First-principles data

Mo₃Al₂O₁₂ (Pbcn) / r2SCAN / unit cell volume (68 atoms): 1036 Å³
HoAuSeS (P3m1) / r²SCAN+rVV10 / unit cell volume (4 atoms): 95.20 Å³
Fe₂LuO₄ (R3̄m) / r2SCAN / unit cell volume (hexagonal axes): 252.6 Å³ / number of formula units Z: 3
Ta₂AgNaO₆ (R3) / r2SCAN / unit cell volume (hexagonal axes, Z = 3): 360.0 Å³
SrLa (P-6m2) / AM05 / unit cell volume (Z = 1): 83.91 Å³
PbSr₃Se₄ (P4/mmm) / r2SCAN / unit cell volume: 244.4 Å³ / number of formula units Z: 1
Pt₄Rh₅Fe (P4/mmm) / PBEsol (remark: not the ground state) / unit cell volume (Z = 1): 138.8 Å³
InAgSeS (R3m) / r²SCAN+D4 / unit cell volume (hexagonal axes, 12 atoms): 251.3 Å³
InPS4 (I-4) / LDA / unit cell volume (12 atoms): 269.7 Å³
Be₂Si₂NAs₃ (C2) / PBEsol / unit cell volume: 247.9 Å³ / number of atoms in the cell: 16
K4Na2AsSb (P-6m2) / r2SCAN / unit cell volume: 279.5 Å³ / number of atoms in the cell: 8
Ta₂VTi₂C₅ (Cm) / r2SCAN / unit cell volume (20 atoms): 206.2 Å³